HSE run on SbO(SO4) [#2], (001) surface, outermost layer a half-occupied layer of Sb, subsurface O, from the bulk band edges finished: surface ionization energy = 7.4 eV